Crystal & Symmetry & expt. & Method & Result \\
\hline
Bi2GeSe4 & R-3m & - & r2SCAN+rVV10 & energy above hull 27 meV/atom; cohesive energy 3.21 eV/atom; density 7.08 g/cm³; formation energy with spin-orbit coupling -0.284 eV/atom \\
ZnV2O4 & Cm & ZnV2O4 (Fd-3m): density 5100 kg/m³ & r2SCAN+U & energy above hull 73 meV/atom; density 5.12 g/cm³ \\
RbTlZrTe3 & P2_1/m & - & r2SCAN+rVV10 & energy above hull 0.0 meV/atom; cohesive energy 3.75 eV/atom; density 6.03 g/cm³; formation energy with spin-orbit coupling -0.946 eV/atom \\
BiSe2 & C2/m & - & r2SCAN+rVV10 & energy above hull 37 meV/atom; cohesive energy 2.98 eV/atom; density 6.91 g/cm³; formation energy with spin-orbit coupling -0.248 eV/atom \\
SrPuNbO6 & P-31c & - & r²SCAN & energy above hull 83 meV/atom; cohesive energy 6.25 eV/atom; density 6.24 g/cm³; formation energy with spin-orbit coupling -3.125 eV/atom \\
TaVRu2Sb2 & Pm & - & r²SCAN & energy above hull 14 meV/atom; cohesive energy 5.44 eV/atom; density 9.99 g/cm³; formation energy with spin-orbit coupling -0.380 eV/atom \\
Cs2AmO4 & I4/mmm & - & r²SCAN & energy above hull 0.0 meV/atom; cohesive energy 4.26 eV/atom; density 6.65 g/cm³; formation energy with spin-orbit coupling -2.228 eV/atom \\
Sr3SiO & Imma & - & r2SCAN+rVV10 & energy above hull 0.0 meV/atom; cohesive energy 4.23 eV/atom; density 4.03 g/cm³ \\
Rb2PbI2F2 & I4/mmm & - & r2SCAN+rVV10 & energy above hull 48 meV/atom; cohesive energy 3.39 eV/atom; density 5.11 g/cm³; formation energy with spin-orbit coupling -1.990 eV/atom \\
Fr2Cd2Te3 & C2/m & - & r2SCAN+rVV10 & energy above hull 56 meV/atom; density 5.96 g/cm³; formation energy with spin-orbit coupling -0.859 eV/atom \\
MnCr2GeS6 & R3 & - & r²SCAN & energy above hull 118 meV/atom; cohesive energy 3.96 eV/atom; density 3.97 g/cm³ \\
LiBa3SbO6 & R-3c & - & r²SCAN & energy above hull 0.0 meV/atom; cohesive energy 5.02 eV/atom; density 5.97 g/cm³; formation energy with spin-orbit coupling -2.535 eV/atom \\
C7H6O4S & P2_1/c & - & r2SCAN+rVV10 & energy above hull 198 meV/atom; cohesive energy 5.03 eV/atom; density 1.69 g/cm³ \\
FePtCl6·6H2O & P-1 & FePtCl6(H2O)6 (R-3): density 2.714 g/cm³ (given as specific gravity) & r2SCAN+U+rVV10 & energy above hull 0.0 meV/atom; density 2.92 g/cm³; formation energy with spin-orbit coupling -1.044 eV/atom \\
C12H22Co5O14 & P-1 & - & r2SCAN+rVV10 & energy above hull 88 meV/atom; cohesive energy 4.65 eV/atom; density 2.44 g/cm³ \\
NpGe2F8 & C2/m & - & r2SCAN+rVV10 & energy above hull 87 meV/atom; cohesive energy 4.79 eV/atom; density 5.61 g/cm³; formation energy with spin-orbit coupling -2.961 eV/atom \\
RhSeBr & P2_1/m & - & r2SCAN+rVV10 & energy above hull 0.0 meV/atom; cohesive energy 3.90 eV/atom; density 6.44 g/cm³ \\
AsOF & Pna2_1 & - & r2SCAN+rVV10 & energy above hull 18 meV/atom; cohesive energy 4.00 eV/atom; density 3.75 g/cm³ \\
BaCe2ZnN4 & Cmcm & - & r²SCAN & energy above hull 0.0 meV/atom; cohesive energy 5.07 eV/atom; density 6.90 g/cm³ \\
C4H2Cl2N4O2 & C2/c & - & r2SCAN+rVV10 & energy above hull 369 meV/atom; cohesive energy 4.63 eV/atom; density 1.95 g/cm³ \\
SrMnCl4 & I4_1/amd & - & r2SCAN+U+rVV10 & energy above hull 77 meV/atom; density 2.65 g/cm³ \\
NiGa2VO6 & C2/c & - & r2SCAN+U & energy above hull 45 meV/atom; density 5.37 g/cm³ \\
Rb3UNp3S8 & R-3m & - & r2SCAN+rVV10 & energy above hull 14 meV/atom; cohesive energy 5.09 eV/atom; density 5.36 g/cm³; formation energy with spin-orbit coupling -1.841 eV/atom \\
Ag3PuI2F6 & C2/m & - & r2SCAN+U & energy above hull 114 meV/atom; density 5.90 g/cm³ \\
Pa(SeO3)2F & C2/c & - & r²SCAN & energy above hull 0.0 meV/atom; cohesive energy 4.96 eV/atom; density 5.11 g/cm³; formation energy with spin-orbit coupling -2.031 eV/atom \\
Mg30ZnMnO32 & P4/mmm & - & r2SCAN+U & energy above hull 7 meV/atom; density 3.77 g/cm³ \\
Cs2KInAs2 & Ibam & - & r2SCAN+rVV10 & energy above hull 0.0 meV/atom; cohesive energy 2.53 eV/atom; density 4.40 g/cm³ \\
C9H4OF4 & P1 & - & r2SCAN+rVV10 & energy above hull 479 meV/atom; cohesive energy 5.11 eV/atom; density 1.83 g/cm³ \\
Cs2InGaBr6 & Fm-3m & - & r2SCAN+rVV10 & energy above hull 44 meV/atom; cohesive energy 3.00 eV/atom; density 4.45 g/cm³ \\
ZnScGaO4 & R3m & - & r²SCAN & energy above hull 36 meV/atom; cohesive energy 5.40 eV/atom; density 5.14 g/cm³ \\
KLiPbCl6 & P312 & - & r2SCAN+rVV10 & energy above hull 36 meV/atom; cohesive energy 3.00 eV/atom; density 3.07 g/cm³; formation energy with spin-orbit coupling -1.478 eV/atom \\
CaGd2O4 & Cmcm & - & r²SCAN & energy above hull 92 meV/atom; cohesive energy 6.56 eV/atom; density 6.76 g/cm³ \\